Crystal & Symmetry & System & Functional & Electronic heat capacity coefficient γ [mJ/(mol K²)] \\
\hline
Nb$_4$Mo$_3$Ni & Pmmm & - & PBEsol+DMFT & 24.104 \\
Ti$_3$S$_3$Se$_2$Te & R3 & - & PBEsol+DMFT & 5.760 \\
Ti$_2$TaC & P6$_3$/mmc & at 5 GPa & PBEsol+DMFT & 9.556 \\
Ni$_4$ZnAl$_3$ & P4/mmm & - & PBEsol+DMFT & 9.584 \\